Computed values

Compound; Symmetry; Method; Remark; ΔE_f [eV/atom]; measured
BaI3; P-1; r2SCAN+rVV10; -; -1.50; -
LiAgCdSiSe3Te; #1; optB86b-vdW; -; -0.48; -
Fe3CoRh2; Cmmm; r2SCAN meta-GGA; -; -0.21; -
La4SnBi2Te; #119; r2SCAN+rVV10; -; -1.36; -
LuHBr; R-3m; r2SCAN+rVV10; -; -1.36; -
Ca3AuGe3; #12; r2SCAN meta-GGA; -; -0.77; -
NdZnSbO; #129; r2SCAN meta-GGA; -; -1.85; -
Ca2HfPt7As3; #119; r2SCAN meta-GGA; -; -0.99; -
Ba2PdH6; #64; r2SCAN meta-GGA; -; -0.57; -
Hf2NbMn3; #38; r2SCAN meta-GGA; -; -0.10; -
LaRh2Zn3; #191; PET-MAD-S 1.6 (machine-learned potential); -; -0.58; -
LaYC4; #12; r2SCAN meta-GGA; -; -0.33; -
Nd2ThPt2; C2/m; r2SCAN meta-GGA; -; -1.03; -
WRh3; P63/mmc; r2SCAN meta-GGA; -; -0.28; -
ZnLaSn; #129; MACE-MPA-0 (machine-learned potential); -; -0.60; -
Ca2ZnSb2; #6; r2SCAN+rVV10; -; -0.95; -
RaAl2Br8; #13; r2SCAN+rVV10; -; -1.62; -
Mn2HgGa; P4/mmm; r2SCAN meta-GGA; doubtful; 0.00; -
Pt4InSn12; #204; r2SCAN meta-GGA; -; -0.26; -
Fe6Pt2PdNi; #99; BLYP; -; -0.08; -
CsRb3Se2; #115; rMS-RPBEl; -; -1.06; -
Ga2Se3; #12; vdW-DF2; -; -0.46; Ga2Se3 (cubic, F-43m): formation enthalpy = -408.8 kJ/mol, or -0.8474 eV/atom (298 K)
InGeBi; #8; RPA@r2SCAN; doubtful: it includes the strain energy of another functional's geometry; 0.26; -
MgTcGaAl3; #182; r2SCAN meta-GGA; -; -0.24; -
YAg2ScO4; Pbcm; r2SCAN meta-GGA; -; -2.48; -
BaAuAgSnGe; #5; MS-PBEl; -; -0.52; -
In2As; P-3m1; r2SCAN+rVV10; -; -0.17; -
SrMg5Bi4; #164; TPSS; doubtful: it includes the strain energy of another functional's geometry; -0.41; -
In4Ga2P5As; #156; HSE06 hybrid DFT; -; -0.35; -
In6AlAs6Bi; #160; r2SCAN meta-GGA; -; -0.33; -
Ca2YPt4Ga3; #115; r2SCAN meta-GGA; -; -0.98; -
Sc2ReSi2; #127; r2SCAN meta-GGA; -; -0.76; -